AsAu3Ba2 (No. 69) by r²SCAN → shear modulus 20.0 GPa, Young's modulus 53.3 GPa, Poisson ratio 0.33, density 9.26 g/cm³, hydrostatic bulk modulus 51.8 GPa, universal anisotropy index 0.30
La2Si4Y3 (No. 14) by r²SCAN → mean Bader charge (La) 1.33 e, mean Bader charge (Y) 1.53 e, mean Bader charge (Si) -1.81 e
CLa2N2O2 (No. 164), (01-11) face, terminated by O over N by r²SCAN → surface energy 0.6 J/m2
Nb3VO5 (P-1) by r²SCAN+U → largest atomic moment 2.12 μB, magnetisation 0.00 T, lead of parallel spins over the best other order -89 meV per magnetic atom
O2Ru2S4Sr (No. 5), +2% biaxial (001) strain at constant perpendicular cell length by r²SCAN → lowest optical phonon at the zone centre (negative if imaginary) 51.53 cm⁻¹
AgAl5Ti4 (No. 123) by r²SCAN → bulk modulus 120 GPa
Ca3Co2O6 (No. 15) by r²SCAN+U → elastic constant (C44) 65.9 GPa, elastic constant (C55) 107 GPa, elastic constant (C66) 53.4 GPa, elastic constant (C15) 33.3 GPa, elastic constant (C25) -11.8 GPa, elastic constant (C35) 8.0 GPa
CrPt2Si3 (No. 26) by r²SCAN → states at the Fermi level per eV per atom of its element (Cr 3d) 0.26, states at the Fermi level per eV per atom of its element (Pt 5d) 0.064, states at the Fermi level per eV per atom of its element (Si 3p) 0.075
Hf5MnSb2 (I4/mcm), (101) surface, 9.8 Å film by PBEsol → surface energy 1.8 J/m2
Ti2Co3Ir3 (Pmmm) by r²SCAN + spin-orbit coupling → magnetic anisotropy constant 4.25 MJ/m³, magnetic anisotropy energy 0.93 meV per magnetic atom
AsAuO4 (No. 15), temperature: 300 by Boltzmann equation in PET-MAD, on a structure that the potential relaxed and DFT didn't → lattice thermal conductivity along c at 300 K by the Boltzmann equation in a learned potential 7.54 W/(m K)
As2F12Zn (No. 2), at T = 300 K by r²SCAN+rVV10 → frequency below which heat is carried (50%) 45 cm-1, frequency below which heat is carried (90%) 168 cm-1
PbCl2-type F2Sr by r²SCANh → calculated smallest direct gap 9.143 eV
B-type Dy2O3, (100) face, terminated by a half-occupied layer of O over DyO by r²SCAN (remark: 4f levels left out) → filled surface states above valence top 0.39 eV, tensile surface stress averaged over directions -0.3 N/m
Co5Fe3Ni2 (No. 8) by r²SCAN (remark: doubtful: it includes the strain energy of another functional's geometry) → energy of formation 0.0 eV/atom
Ge2NiTi2 (No. 6) by r²SCAN (remark: the magnetic order is undecided) → net moment 0.0 μB/atom
Hf3O12Y4 (No. 2), yttrium-on-hafnium antisite (Y_Hf), Wyckoff position 2i (0.11, 0.14, 0.91) by HSE06 → transition level above valence band (+1/-1) 0.93 eV, transition level below conduction band (+1/-1) 5.19 eV
K3(CO3)2 (Pnnm) by r²SCAN → net moment 0.1 μB/atom
CaN3Sr7 (No. 156) by r²SCAN+rVV10 → elastic constant (C11) 62.7 GPa, elastic constant (C12) 20.7 GPa, elastic constant (C13) 5.4 GPa, elastic constant (C33) 55.7 GPa, elastic constant (C44) 3.2 GPa, elastic constant (C14) 1.1 GPa
BiO2 (No. 15) by r²SCAN → highest polar longitudinal frequency 647 cm-1
6H-BaCrO3 by HSE06 → calculated gap of one spin 3.15 eV
CsMnTe3Tm (No. 63) by r²SCAN+rVV10 → field gradient Vzz (Cs) 4.18 ×10²¹ V/m², field gradient's asymmetry (Cs) 0.30, quadrupole coupling size (Cs) 0.347 MHz, highest NQR line (Cs) 0.074 MHz, field gradient Vzz (Mn) -2.34 ×10²¹ V/m², field gradient's asymmetry (Mn) 0.21
F2TeTh (No. 59) by PBEsol → volume 19 Å³/atom
BaSnBi2 (Cmcm) by TM (remark: doubtful: it includes the strain energy of another functional's geometry) → energy of formation -0.5 eV/atom
N4Pa2Ra (No. 227) by r²SCAN → field gradient Vzz (Ra) 0.00 ×10²¹ V/m², field gradient Vzz (Pa) -83.0 ×10²¹ V/m², field gradient's asymmetry (Pa) 0.00, field gradient Vzz (N) -0.30 ×10²¹ V/m², field gradient's asymmetry (N) 0.00, quadrupole coupling size (N) 0.149 MHz
C14H6N4O7 (No. 4) by r²SCAN+rVV10 → mean Bader basin volume (C) 9.4 Å³, mean Bader basin volume (H) 6.0 Å³, mean Bader basin volume (O) 15.7 Å³, mean Bader basin volume (N) 10.8 Å³
orthorhombic CoO3Tb, (100) face by band alignment (HSE06, as a correction to r²SCAN+rVV10) (remark: about 0.3 eV more on a face of like energy; 4f levels left out) → barrier for holes from InP by HSE06 at the most stable face 1.72 eV
BaMgSr (No. 216) by AM05 → lowest optical phonon at the zone centre (negative if imaginary) 85.01 cm⁻¹
C16H13NO3S2 (No. 4) by r²SCAN+rVV10 shifted to the HSE06 gap → refractive index at 589 nm (at 20° from c) 1.88, refractive index at 589 nm (along b) 1.93, refractive index at 589 nm (at 35° from a) 2.07
Cr2MnNiO6 (No. 146) by HSE06 → calculated least direct gap 2.99 eV
CuPdRbSe5 (No. 11) by r²SCAN → field gradient Vzz (Rb) -1.63 ×10²¹ V/m², field gradient's asymmetry (Rb) 0.82, quadrupole coupling size (Rb) 5.26 MHz, highest NQR line (Rb) 2.91 MHz, field gradient Vzz (Cu) 3.31 ×10²¹ V/m², field gradient's asymmetry (Cu) 0.06
amorphous Ge19Te63Se18 by r²SCAN with HSE06's shift (remark: a learned potential made the glass) → refractive index at 1550 nm 3.927